Computed values

RuCuZn3 [Cmcm] by r²SCAN → convex hull distance ΔE_hull 88 meV atom⁻¹, cohesive energy of the solid 2.98 eV/atom, density of states at the Fermi energy 0.37 per eV per atom, bare Sommerfeld coefficient 4.40 mJ/(mol K²), volumetric mass density 9.12 g/cm^3
Li₂Ag₆Al [No. 136] by r2SCAN, harmonic, at constant volume → harmonic vibrational heat capacity at 298 K calculated with r2SCAN 209.7 J/(mol K)